With BEEF-vdW against the same mixture, we obtain for ScNbAl4 [F-43m] (compare: mixture) a BEEF-vdW energy relative to the mixture of competing phases of 29 meV per atom.
With BEEF-vdW against the same mixture, we obtain for K2C3O4F6 [Cm] (compare: mixture) a BEEF-vdW energy relative to the mixture of competing phases of 34 meV per atom.